Within r²SCAN+rVV10, Ru2Y7N4 in I4/mmm is found to have an atomic volume of 17.3 Å³ per atom. Within r²SCAN+rVV10, PtPoTe in P-3m1 is found to have a crystal density of 11.22 g/cm³, a decomposition energy (negative if stable) of 5 meV atom⁻¹, an E_coh of 4.04 eV atom⁻¹ and a DOS(EF) of 0.43 per eV per atom. Within DFT (PBE), WTiN in P3m1 is found to have an atomic volume of 12.3 Å³ per atom. Within r²SCAN+rVV10, AlIn2ClF4 in P4/mmm is found to have a magnetic moment per atom of 0.00 μB/atom. Within LAK, Cd3CaO4 in Pm-3m is found to have a theoretical band gap of 0.74 eV. Within r²SCAN+U, CoGeO3 in Cmmm is found to have a formation enthalpy of -1.56 eV atom⁻¹. Within r²SCAN+rVV10, YH2BO4 in Fdd2 is found to have an atomic volume of 8.3 Å³ per atom. Within DFT (r2SCAN), T2-Al2MgC2 (P = 2 GPa) is found to have a theoretical band gap of 2.07 eV.